RbTlAl<sub>2</sub>O<sub>4</sub> in Pbca, No. 61, temperature: 300 / Boltzmann equation in PET-MAD, on a structure that the potential relaxed and DFT didn't / MLIP-BTE ⟨κ<sub>lat</sub>⟩ at 300 K: 1.70 W/m-K / κ<sub>L</sub> along the highest-κ<sub>L</sub> direction (BTE, MLIP, 300 K): 1.87 W/m-K / LTC in the most thermally resistive direction at 300 K from the phonon Boltzmann equation with MLIP force constants: 1.52 W/m-K / κ<sub>L</sub> anisotropy (max/min) at 300 K from the phonon BTE with an ML potential: 1.23 / average lattice thermal conductivity without isotope scattering at 300 K from the Boltzmann transport equation with a machine-learned interatomic potential: 1.70 W/m-K / mean ratio of phonon linewidth to phonon frequency at 300 K from the Boltzmann equation with MLIP force constants: 5.18 %
Ba2FeSbO6 in Fm-3m, temperature: 300, grain: 50 / Boltzmann equation in PET-OMat, on a structure that the potential relaxed and DFT didn't / MLIP-BTE ⟨κ<sub>lat</sub>⟩ at 300 K: 5.50 W/m-K / κ<sub>L</sub> along the highest-κ<sub>L</sub> direction (BTE, MLIP, 300 K): 5.50 W/m-K / LTC in the most thermally resistive direction at 300 K from the phonon Boltzmann equation with MLIP force constants: 5.50 W/m-K / κ<sub>L</sub> anisotropy (max/min) at 300 K from the phonon BTE with an ML potential: 1.00 / average lattice thermal conductivity without isotope scattering at 300 K from the Boltzmann transport equation with a machine-learned interatomic potential: 5.52 W/m-K / mean ratio of phonon linewidth to phonon frequency at 300 K from the Boltzmann equation with MLIP force constants: 2.55 %